Calculations on LiUHf2N4 (I4/mmm) with r2SCAN yield a magnetic moment per formula unit of 0.00 μB.
With PBEsol, we obtain for Ti3Au2In (P4/mmm) a total magnetic moment of 0.00 μB per formula unit.
Calculations on PdTe (R-3m) with vdW-DF-cx yield a magnetic moment per formula unit of 0.00 μB.
Calculations on Ba3NiTa2O9 (P-3m1) with r²SCAN+U yield a net magnetic moment of 0.00 μB/formula unit.
With r2SCAN, we obtain for AlBiFe2O6 (R3) a total magnetic moment of 0.00 μB per formula unit.
With r²SCAN+rVV10, we obtain for Ba2TiNbS6 (P-6m2) a total magnetic moment of 0.00 μB/formula unit.
Calculations on SrGa2O3S (P-31c) with r²SCANh yield a magnetic moment of 0.00 μB/formula unit.
Calculations on Pt2Br3F5 (P2/c) with rev-vdW-DF2 yield a magnetic moment per formula unit of 0.00 μB.